compound, space group, theory, result
LiLaBi2O7, I-4m2, MACE-MPA-0 (machine-learned potential), unit-cell volume 347.4 Å³; number of formula units Z 2; volume per atom 15.79 Å³
Au4SnSb, P4mm, DFT (LDA), volume of the conventional unit cell 118.0 Å³; number of formula units Z 1
GaAlB3N5, R3m, DFT (LDA), "cell volume V (hexagonal axes, Z = 3) 230.8 Å³"
AgCoPd2As2, P-4m2, DFT-PBEsol, unit-cell volume 90.81 Å³; number of atoms in the cell 6
V4Si2CN, P-3m1, DFT-r2SCAN, unit-cell volume (Z = 1) 88.85 Å³
Ag2HgSiO4, I-4, DFT-r2SCAN, unit-cell volume 232.5 Å³; number of atoms in the cell 16; volume per atom 14.53 Å³
Ba4Np3S10, I4/mmm, r²SCAN+rVV10, volume of the conventional unit cell 992.8 Å³; number of formula units Z 2; volume per atom 29.20 Å³
LuGa2N3, Imm2, AM05, cell volume V (Z = 2) 155.0 Å³
Nb4Ir3Pt, P2/m, DFT-r2SCAN, volume of the unit cell (8 atoms) 127.4 Å³; volume per atom 15.92 Å³
Ta3Ga4, Immm, DFT-r2SCAN, unit cell volume (Z = 2) 225.6 Å³; volume per atom 16.12 Å³
K3GdNb2O8, P-3m1, DFT-r2SCAN, unit cell volume 249.5 Å³; number of atoms in the cell 14
Cr4Zr4Si7, I4/mmm, DFT-PBE, unit-cell volume (60 atoms) 901.2 Å³; volume per atom 15.02 Å³
chalcopyrite AgGaS2, I-42d, DFT-r2SCAN, unit cell volume 344.3 Å³; number of formula units Z 4; volume per atom 21.52 Å³
LaAuGe, P63mc, DFT-PBEsol, unit cell volume (6 atoms) 137.8 Å³; volume per atom 22.97 Å³
Ru2Ni2SiGe, P3m1, DFT-PBE, cell volume V 75.51 Å³; number of formula units Z 1; volume per atom 12.58 Å³
Y2TaNbO8, P2, DFT-PBEsol, volume of the conventional unit cell 144.7 Å³; number of formula units Z 1; volume per atom 12.06 Å³